* OsN5H12OCl3 in I4mm, tetragonal: DFT-HSE06 calculated direct gap E_g^dir 3.91 eV, calculated band gap including spin-orbit coupling 3.77 eV, calculated minimum direct band gap with spin-orbit coupling 3.77 eV
* La2GeAt2 in P-3m1: DFT-HSE06 calculated direct gap E_g^dir 0.74 eV, calculated band gap including spin-orbit coupling 0.33 eV, calculated minimum direct band gap with spin-orbit coupling 0.66 eV
* KNaAgF6 in C2: DFT-HSE06 calculated direct gap E_g^dir 2.22 eV
* AsTeI in R3m, rhombohedral: HSE06+D3 calculated direct gap E_g^dir 1.49 eV, calculated band gap including spin-orbit coupling 0.98 eV, mass density 6.10 g cm⁻³, energy above the lowest-energy combination of other phases 13 meV per atom
* α-Mo3Gd2O12: DFT-HSE06 calculated direct gap E_g^dir 4.70 eV, calculated band gap including spin-orbit coupling 4.69 eV
* Ru2Y5O12 in C2/m, monoclinic: DFT-HSE06 calculated direct gap E_g^dir 2.25 eV
* CrKFr2H6 in Fm-3m, cubic: DFT-HSE06 calculated direct gap E_g^dir 4.64 eV, calculated band gap including spin-orbit coupling 4.63 eV
* SrBaSeF2 in P4mm, tetragonal: DFT-HSE06 calculated direct gap E_g^dir 3.46 eV, calculated band gap including spin-orbit coupling 3.31 eV, calculated minimum direct band gap with spin-orbit coupling 3.31 eV